First-principles data

| crystal | space group | functional | remark | result |
|---|---|---|---|---|
| TeSe3 | P4/mmm | r2SCAN+D3(BJ) | - | unit-cell volume (Z = 1) 97.61 Å³ |
| HfPt6Si4 | P-6m2 | r2SCAN meta-GGA | - | unit cell volume (11 atoms) 168.0 Å³; volume per atom 15.27 Å³ |
| AuCuPdSn | P3m1 | DFT (PBE) | - | unit cell volume 78.20 Å³; number of atoms in the cell 4 |
| GaPuRh | P$\bar{6}$2m | r2SCAN meta-GGA | not the ground state | unit cell volume (9 atoms) 172.2 Å³ |
| NiNb2O6 | P-1 | r2SCAN+U | - | unit cell volume 335.1 Å³; number of formula units Z 3; volume per atom 12.41 Å³ |
| Br$_5$Cs$_2$Li$_2$Na | P1 | PET-OMAD-S+D3(BJ) (machine-learned potential) | - | volume of the unit cell 296.0 Å³; number of formula units Z 1 |
| GaPdRuZr | F$\bar{4}$3m | DFT (PBEsol) | - | unit-cell volume 249.4 Å³; number of formula units Z 4 |
| Pd$_7$V | I4/mmm | HSE06 hybrid DFT | - | volume of the unit cell 233.0 Å³; number of atoms in the cell 16 |
| antifluorite dilithium oxide | - | DFT (PBEsol) | - | unit cell volume 96.42 Å³; number of formula units Z 4; volume per atom 8.035 Å³ |
| InGa2BP4 | R3m | PET-OMat-S (machine-learned potential) | - | cell volume V (hexagonal axes, 24 atoms) 474.7 Å³ |
| Cs3PrNd2Te6 | C2/m, no. 12 | r2SCAN+rVV10 | - | unit cell volume (24 atoms) 991.4 Å³; volume per atom 41.31 Å³ |
| LiLuPdSn | F$\bar{4}$3m | r2SCAN+rVV10 | - | volume of the conventional unit cell 286.6 Å³; number of formula units Z 4; volume per atom 17.91 Å³ |
| BrClSn | P2$_1$/c | r2SCAN+rVV10 | - | cell volume (Z = 4) 332.8 Å³ |
| TiCoSi | P63mc | PET-OMat-S (machine-learned potential) | - | unit cell volume 79.70 Å³; number of formula units Z 2 |
| SiSn | P$\bar{3}$m1 | MS2 | - | cell volume V 105.4 Å³; number of formula units Z 2 |
| Ca2CuRuO6 | P21/c | r2SCAN meta-GGA | - | unit cell volume (Z = 2) 221.8 Å³ |
| HfTiZrNi4Sb4 | I-4 | PET-OMat-S (machine-learned potential) | - | unit cell volume 434.4 Å³; number of atoms in the cell 22 |
| Bi$_2$NbO$_{14}$SbY$_4$ | C2/m | SevenNet-l3i5+D3(BJ) (machine-learned potential) | - | conventional cell volume 615.5 Å³; number of formula units Z 2 |
| AsBiCu$_2$O$_6$ | Pnma | r2SCAN meta-GGA | - | volume of the conventional unit cell (Z = 4) 496.8 Å³ |
| O$_3$TlU | Pm$\bar{3}$m | r2SCAN+U | - | unit cell volume (Z = 1) 81.40 Å³ |
| rock-salt zinc monoxide | Fm$\bar{3}$m | PET-OMat-S (machine-learned potential) | - | unit cell volume 81.77 Å³; number of formula units Z 4 |
| AsC$_2$GaTa$_4$ | P$\bar{6}$m2 | DFT (PBEsol) | - | volume of the conventional unit cell (Z = 1) 111.8 Å³ |
| Cu$_6$Fe$_2$NiSc$_3$ | R$\bar{3}$m | PET-OMat-S (machine-learned potential) | - | unit cell volume (hexagonal axes) 511.1 Å³; number of formula units Z 3 |
| S$_8$Ti$_5$Tl | C2/m | r2SCAN meta-GGA | - | unit cell volume 526.5 Å³; number of formula units Z 2 |